Si$_2$S$_3$ [R$\bar{3}$m] by DFT (LDA) -> volume of the conventional unit cell (hexagonal axes) 247.2 Å³, number of formula units Z 3, volume per atom 16.48 Å³